| Formula | Space group | Theory | Result |
|---|---|---|---|
| LaRhAs | I41md | r2SCAN+SOC | volume of the unit cell (Z = 4) 264.4 Å³ |
| Ga3As2Bi | I-4m2 | r²SCAN | volume of the unit cell (Z = 2) 307.8 Å³ |
| AuSbAs | P3m1 | SevenNet-l3i5 (machine-learned potential) | volume of the unit cell (Z = 1) 69.04 Å³ |
| La2OTeS | Ima2 | MACE-MPA-0 (machine-learned potential) | volume of the unit cell (20 atoms) 508.9 Å³; volume per atom 25.45 Å³ |